Calculated properties

Al₂Ga₅P₇ (R3m), neutral Li interstitial defect, 42 atoms per supercell by r2SCAN meta-GGA → largest displacement of a host atom 0.066 Å
CaAu6Zn6 (P6/mmm), neutral N interstitial, 39-atom cell by GGA-PBEsol → largest displacement of a host atom 0.745 Å
Au₂BaO₂ (I4₁/amd), neutral H interstitial defect, 30 atoms per supercell by HSE06 hybrid DFT → largest displacement of a host atom 0.870 Å
SnPd₇Sb₂ (I4/mmm), neutral interstitial Pd, 30 atoms per supercell by r2SCAN meta-GGA → largest displacement of a host atom 0.168 Å